HfPtNiZn in F-43m by PBEsol+DMFT -> coefficient of the T-linear term in the electronic heat capacity 6.192 mJ/(mol K²)
Ti6CoSe2 in P-62m by PBEsol+DMFT -> coefficient of the T-linear term in the electronic heat capacity 18.288 mJ/(mol K²)
Pd5Ag3 in Fmmm by PBEsol+DMFT -> coefficient of the T-linear term in the electronic heat capacity 10.256 mJ/(mol K²)
Fe<sub>2</sub>HfB<sub>2</sub> in I4/mmm, No. 139, +0.75% (001) biaxial strain by PBEsol+DMFT -> coefficient of the T-linear term in the electronic heat capacity 27.675 mJ/(mol K²)
VW<sub>3</sub>Se<sub>4</sub>Te<sub>4</sub> in Pmm2, No. 25 by PBEsol+DMFT -> coefficient of the T-linear term in the electronic heat capacity 8.65 mJ/(mol K²)
Co<sub>5</sub>Ti in Cm, No. 8, -0.75% (010) biaxial strain by PBEsol+DMFT -> coefficient of the T-linear term in the electronic heat capacity 52.710 mJ/(mol K²)
Ru<sub>3</sub>Ag<sub>2</sub>Co<sub>3</sub> in P3m1, No. 156 by PBEsol+DMFT (remark: not the ground state) -> coefficient of the T-linear term in the electronic heat capacity 51.528 mJ/(mol K²)
Al<sub>12</sub>Pt<sub>3</sub>Co in P4/mmm, No. 123 by PBEsol+DMFT -> coefficient of the T-linear term in the electronic heat capacity 20.85 mJ/(mol K²)